Simulation summary

At the r2SCAN with HSE06 band edges level, C on N's site in Zr3N4 (space group Pnma) (site 4c at 0.36 0.25 0.48, in equilibrium with the phases into which the crystal would decompose) shows a defect formation energy of the +3 charge state for E_F at the valence band edge of 1.27 eV, a defect formation energy of the +2 charge state for E_F at the valence band edge of 2.02 eV, a defect formation energy of the +1 charge state for E_F at the valence band edge of 2.90 eV, a defect formation energy of the 0 charge state for E_F at the valence band edge of 3.22 eV and a defect formation energy of the -1 charge state for E_F at the valence band edge of 3.24 eV.